Calculated properties

Crystal; Symmetry; Functional; Result
CaSc₂MgZn₄; R3̄m; r2SCAN meta-GGA; "energy above hull 85 meV/atom; cohesive energy 2.47 eV/atom; states at Fermi level 0.51 per eV per atom; unenhanced Sommerfeld coefficient 9.52 mJ/(mol K²); density 4.46 g/cm³"
A15 Mo₃Sn; Pm3̄n; r2SCAN meta-GGA; "energy above hull 55 meV/atom; cohesive energy 4.98 eV/atom; states at Fermi level 0.55 per eV per atom; unenhanced Sommerfeld coefficient 5.24 mJ/(mol K²); density 10.22 g/cm³; formation energy with spin-orbit coupling 0.056 eV/atom"
La2MnPt4Sn3; P-4m2; r2SCAN meta-GGA; "energy above hull 59 meV/atom; cohesive energy 5.30 eV/atom; states at Fermi level 0.49 per eV per atom; unenhanced Sommerfeld coefficient 11.5 mJ/(mol K²); density 11 g/cm³; formation energy with spin-orbit coupling -0.914 eV/atom"
FePd₉Bi₂; P4/mmm; r2SCAN meta-GGA; "energy above hull 13 meV/atom; cohesive energy 4.04 eV/atom; states at Fermi level 0.44 per eV per atom; unenhanced Sommerfeld coefficient 12.6 mJ/(mol K²); density 12.17 g/cm³; formation energy with spin-orbit coupling -0.164 eV/atom"
BaLa₃Ag₄; P4/mmm; r2SCAN meta-GGA; "energy above hull 45 meV/atom; cohesive energy 3.39 eV/atom; states at Fermi level 0.77 per eV per atom; unenhanced Sommerfeld coefficient 14.48 mJ/(mol K²); density 7.05 g/cm³"
Ta₂NbB₆; P6/mmm; r2SCAN meta-GGA; "energy above hull 44 meV/atom; cohesive energy 7.32 eV/atom; states at Fermi level 0.34 per eV per atom; unenhanced Sommerfeld coefficient 7.20 mJ/(mol K²); density 10.48 g/cm³; formation energy with spin-orbit coupling -0.703 eV/atom"
Y2Ni15Ir2; R-3m; r2SCAN meta-GGA; "energy above hull 43 meV/atom; cohesive energy 5.04 eV/atom; states at Fermi level 0.94 per eV per atom; unenhanced Sommerfeld coefficient 42.0 mJ/(mol K²); density 9.95 g/cm³; formation energy with spin-orbit coupling -0.189 eV/atom"
Gd2Fe2I; P63/mmc; r2SCAN meta-GGA; "energy above hull 13 meV/atom; cohesive energy 4.17 eV/atom; states at Fermi level 0.68 per eV per atom; unenhanced Sommerfeld coefficient 8.00 mJ/(mol K²); density 7.42 g/cm³; formation energy with spin-orbit coupling -0.445 eV/atom"